{"compound": "tetragonal K₂ZnSn₂Se₆", "space_group": "P4/ncc", "method": "RPBE", "remark": "it relaxed far from the starting structure", "cell volume V [Å³]": 1597, "number of atoms in the cell": 44}
{"compound": "tetragonal Zr₄Al", "space_group": "I4/m", "method": "r2SCAN", "cell volume V [Å³]": 216.8, "number of atoms in the cell": 10}
{"compound": "Hf4Ni7Ge6", "space_group": "Im-3m", "method": "r2SCAN", "cell volume V (34 atoms) [Å³]": 481.8, "volume per atom [Å³]": 14.17}
{"compound": "monoclinic IrAgCu₂", "space_group": "P2/m", "method": "PBE", "cell volume V [Å³]": 56.69, "number of formula units Z": 1}
{"compound": "hexagonal Mg₂Sc₂O₅", "space_group": "P6₃/mmc", "method": "HSE06", "cell volume V (Z = 2) [Å³]": 220.1, "volume per atom [Å³]": 12.23}
{"compound": "Tl2FBr", "space_group": "R-3m", "method": "HSE06", "cell volume V (hexagonal axes, 12 atoms) [Å³]": 351.1, "volume per atom [Å³]": 29.26}
{"compound": "monoclinic AsTe₂", "space_group": "C2/m", "method": "r2SCAN+D3(BJ)", "cell volume V [Å³]": 740.6, "number of atoms in the cell": 24}
{"compound": "hexagonal Sc₃Pd₂Al₃Si", "space_group": "P6̄2m", "method": "PBEsol", "cell volume V (Z = 1) [Å³]": 155.0}
{"compound": "orthorhombic TaW", "space_group": "Cmmm", "method": "PBE", "cell volume V [Å³]": 68.17, "number of formula units Z": 2, "volume per atom [Å³]": 17.04}
{"compound": "Sc3WRu4", "space_group": "P4/mmm", "method": "LAK", "cell volume V (8 atoms) [Å³]": 133.5}
{"compound": "tetragonal Sc₄HfCd", "space_group": "P4/mmm", "method": "vdW-DF2", "cell volume V (6 atoms) [Å³]": 144.8}
{"compound": "rhombohedral Cd₅Zn₃Se₆Te₂", "space_group": "R3m", "method": "r2SCAN+D3(BJ)", "cell volume V (hexagonal axes) [Å³]": 1319, "number of formula units Z": 3}
{"compound": "half-Heusler HfNiSn", "space_group": "F-43m", "method": "PBE", "cell volume V [Å³]": 230.7, "number of formula units Z": 4, "volume per atom [Å³]": 19.22}
{"compound": "Sc2CF2", "space_group": "P-3m1", "method": "r2SCAN", "cell volume V [Å³]": 62.80, "number of atoms in the cell": 5}
{"compound": "trigonal Ba₂CaCu₂Si₂", "space_group": "P3̄m1", "method": "r2SCAN+rVV10", "cell volume V (7 atoms) [Å³]": 193.9}
{"compound": "hexagonal Mg₂Ir₃Ge", "space_group": "P6₃/mmc", "method": "PBEsol", "cell volume V (12 atoms) [Å³]": 189.8, "volume per atom [Å³]": 15.82}